{"formula": "In3Se2S2", "sg": "C2/m", "case": "-1.5% biaxial strain in the (001) plane", "xc": "r2SCAN", "remark": "without LO-TO splitting", "highest zone-center phonon [cm⁻¹]": 235}
{"formula": "CdGePAs", "sg": "#9", "xc": "PBEsol", "remark": "without LO-TO splitting", "highest zone-center phonon [cm⁻¹]": 364}
{"formula": "LiScTe2", "sg": "R-3m", "xc": "PET-MAD-S 1.6 (machine-learned potential)", "remark": "without LO-TO splitting", "highest zone-center phonon [cm⁻¹]": 283}
{"formula": "Al5N2P3", "sg": "#160", "case": "cell parameters taken from Al5N2As3", "xc": "r2SCAN", "remark": "without LO-TO splitting", "highest zone-center phonon [cm⁻¹]": 695}